{"formula": "barium nickel tungstate", "sg": "#225", "xc": "Meep, on r2SCAN+U with the gap of HSE06", "wire-grid extinction ratio at 248 nm [dB]": 10.0, "wire-grid transmittance at 248 nm [%]": 62}